HSE06 gives HfTa3 (space group Fm-3m) a volume of the unit cell (Z = 4) of 304.2 Å³.
r²SCAN+D3(BJ)-ATM gives BaCu2BP (space group I4mm) a conventional cell volume (10 atoms) of 174.8 Å³ and a volume per atom of 17.48 Å³.
r2SCAN gives Sr3TaN3 (space group Cmcm) a cell volume V of 564.8 Å³, a number of formula units Z of 4 and a volume per atom of 20.17 Å³.
r2SCAN gives CaEu2La3Zn3In3 (space group Imm2) a unit cell volume (Z = 2) of 687.2 Å³.
vdW-DF2 gives Zn3P2S8 (space group P-4n2) a volume of the unit cell of 608.1 Å³, a number of atoms in the cell of 26 and a volume per atom of 23.39 Å³.
r2SCAN predicts that Mg4Pt2AlGe (space group P-6m2) has a cell volume V of 141.1 Å³ and a number of formula units Z of 1.
SevenNet-l3i5 (machine-learned potential) gives Ge5Si (space group P3m1) a conventional cell volume of 138.5 Å³, a number of formula units Z of 1 and a volume per atom of 23.09 Å³.
PBE+D3 predicts that terbium tetraboride (space group P4/mbm) has a unit cell volume (20 atoms) of 199.4 Å³.
optB88-vdW gives KTlSe2 (space group I4/mcm) a unit cell volume of 469.3 Å³ and a number of atoms in the cell of 16.
PET-OMat-S+D3(BJ) (machine-learned potential) predicts that YGaAl2N4 (space group P3m1) has a volume of the unit cell of 99.27 Å³, a number of formula units Z of 1 and a volume per atom of 12.41 Å³.
PBEsol+D3(BJ) predicts that InGaO3 (space group Cmc21) (remark: doubtful: it relaxed to a cell whose proportions differ from the given one's by over 8%) has a unit cell volume of 237.1 Å³, a number of atoms in the cell of 20 and a volume per atom of 11.85 Å³.
r2SCAN predicts that ZrAg (space group Pm-3m) has a unit cell volume (2 atoms) of 40.27 Å³.
PBEsol gives Pt3Cd3AlAs (space group Pmm2) a unit cell volume of 135.7 Å³, a number of atoms in the cell of 8 and a volume per atom of 16.97 Å³.
PBEsol gives half-Heusler lithium zinc phosphide a unit-cell volume (Z = 4) of 182.7 Å³.
HSE06 gives K2MgPbTe4 (space group I-42m) a volume of the conventional unit cell of 566.2 Å³, a number of atoms in the cell of 16 and a volume per atom of 35.39 Å³.
PBEsol gives BaNa2SiS3Se (space group P1) (remark: doubtful: it relaxed to a cell whose proportions differ from the given one's by over 8%) a unit cell volume (8 atoms) of 193.9 Å³.
r²SCAN+rVV10 gives Cu9Sn2Rh (space group Immm) a conventional cell volume of 317.0 Å³ and a number of atoms in the cell of 24.
r2SCAN predicts that ordered Ga0.25Sc0.75N (space group Imm2) has a unit cell volume (16 atoms) of 206.8 Å³.
BEEF-vdW gives InScB2Sb4 (space group I-42m) a cell volume of 406.0 Å³, a number of atoms in the cell of 16 and a volume per atom of 25.37 Å³.
LDA predicts that AgCuZnSiTe4 (space group I-4) has a cell volume of 428.5 Å³ and a number of formula units Z of 2.
PBEsol predicts that NaAg3I4 (space group P-43m) has a unit cell volume of 287.6 Å³, a number of atoms in the cell of 8 and a volume per atom of 35.95 Å³.
r²SCAN+D3(BJ) gives HfZr2Pt2Se10 (space group C2/m) a cell volume (30 atoms) of 726.0 Å³ and a volume per atom of 24.20 Å³.
r2SCAN gives La6Al14Sn18Ge2Sb19 (space group P-3m1) a unit cell volume (59 atoms) of 1894 Å³ and a volume per atom of 32.11 Å³.
PBE predicts that tetragonal perovskite SrTaNO2 has a cell volume (Z = 4) of 265.0 Å³.
r2SCAN predicts that Ba4SrPd2 (space group Ima2) has a unit-cell volume of 1272 Å³, a number of formula units Z of 4 and a volume per atom of 45.42 Å³.
MACE-MPA-0 (machine-learned potential) predicts that Cu3AgCl4 (space group I-42m) has a unit cell volume (Z = 2) of 349.7 Å³.
PBE gives Ga3AlN4 (space group Cm) a unit cell volume of 183.6 Å³, a number of formula units Z of 2 and a volume per atom of 11.48 Å³.
PBEsol gives delta-hafnium(III) nitride a volume of the unit cell of 90.52 Å³ and a number of formula units Z of 4.
PBEsol gives HgZn3S2Se2 (space group Amm2) a unit cell volume of 356.4 Å³, a number of atoms in the cell of 16 and a volume per atom of 22.28 Å³.
rSCAN gives LaSH (space group P-6m2) a volume of the conventional unit cell (3 atoms) of 55.05 Å³.
PET-MAD-S 1.6 (machine-learned potential) predicts that ordered Hf0.5Zr0.5N (space group P-6m2) has a cell volume V (4 atoms) of 47.08 Å³.
r2SCAN predicts that γ-Zn3(PO4)2 (space group P21/c) has a volume of the unit cell (26 atoms) of 318.5 Å³.